Calculations on Na3U2PuN6 in #12 with r²SCAN yield a hole effective density of states (Nv) at room temperature of 1.1e+21 cm⁻³, an energy offset ΔE to the next same-spin valence band of 0.09 eV and an energy separation between the spin-up and spin-down valence-band maxima of 1.20 eV.
Calculations on VPd2Au in #63 with r²SCAN yield a Bader volume averaged over V sites of 10.2 Å3, a Bader volume averaged over Pd sites of 16.2 Å3 and a Bader volume averaged over Au sites of 18.6 Å3.
Calculations on CoFe4Ni3 in C2 with r²SCAN yield a computed band gap Eg of 0.00 eV.
Calculations on a Mg-on-Sn antisite (Mg_{Sn}) in MgSn2O5 in #63 (defect formation energy minimized over growth conditions) with r2SCAN with HSE06 band edges (remark: further charges may be stable) yield a defect formation energy of the 0 charge state for EF at the valence band edge of 2.71 eV, a defect formation energy of the -1 charge state for EF at the valence band edge of 4.50 eV and a defect formation energy of the -2 charge state for EF at the valence band edge of 6.70 eV.